DFT results

Al2GaP3 [P3m1, #156] by DFT (PBEsol) → cell volume V (6 atoms) 122.1 Å³
Cu3AgCo2 [Pm, #6] by RPBE → unit cell volume 79.06 Å³, number of formula units Z 1
WSi4C5 [R3m] by r2SCAN meta-GGA → unit cell volume (hexagonal axes, Z = 3) 325.5 Å³
AlNaFr2F6 [R-3m, #166] by r2SCAN meta-GGA → cell volume V (hexagonal axes) 1027 Å³, number of formula units Z 6
IrLiRb2Br6 [P-3m1, #164] by r2SCAN meta-GGA → conventional cell volume (Z = 1) 305.2 Å³, volume per atom 30.52 Å³
TaYN2O [Pnma, #62] by DFT (PBEsol) → unit cell volume 241.7 Å³, number of formula units Z 4
Au2AgTh [Pmmn, #59] by r2SCAN meta-GGA → volume of the unit cell 174.3 Å³, number of atoms in the cell 8, volume per atom 21.79 Å³
Pb2VO2(SeO3)2Cl [P21] by SCAN → conventional cell volume (28 atoms) 439.9 Å³, volume per atom 15.71 Å³
GdSc3B4O12 [P-1, #2] by r2SCAN meta-GGA → cell volume 212.0 Å³, number of formula units Z 1
WAsBr [P3m1, #156] by optB86b-vdW → volume of the unit cell (12 atoms) 241.3 Å³, volume per atom 20.11 Å³
AlB2P3 [P3m1, #156] by r2SCAN meta-GGA → cell volume 86.68 Å³, number of formula units Z 1
CuBa2TeO6 [I4/mmm, #139] by HSE06 hybrid DFT → cell volume (20 atoms) 271.8 Å³